Cs₂GeF₆ in Fm3̄m; GGA-PBE; volume of the conventional unit cell (Z = 4) 782.3 Å³
HfTaSe₄ in C2/m; PBE+D3(BJ); volume of the conventional unit cell (12 atoms) 269.1 Å³
SnGe₂N₄ in Imma; PET-OMAD-S (machine-learned potential); volume of the conventional unit cell 308.8 Å³; number of formula units Z 4
MnFeO₂(OH) in Pbca; r2SCAN+U+rVV10; volume of the conventional unit cell (Z = 8) 462.7 Å³
SrMgAg₂ in R3̄m; r²SCAN; volume of the conventional unit cell (hexagonal axes) 314.8 Å³; number of atoms in the cell 12; volume per atom 26.23 Å³
Sc₄CoIr in F4̄3m; r²SCAN; volume of the conventional unit cell 1792 Å³; number of formula units Z 16
Zn₂Hg₂SSe₃ in P3m1; PBEsol+U; volume of the conventional unit cell 194.1 Å³; number of atoms in the cell 8; volume per atom 24.27 Å³
KCoO₂ in P4/nmm; LDA+U (remark: not the ground state); volume of the conventional unit cell (Z = 2) 109.1 Å³